First-principles data

- BaCuScSe₃ (space group Cmcm): HSE06 computed direct gap E_g^dir 1.78 eV, computed electronic band gap E_g with SOC included 1.40 eV, D_calc 5.53 g/cc, energy relative to the most stable decomposition products -44 meV/atom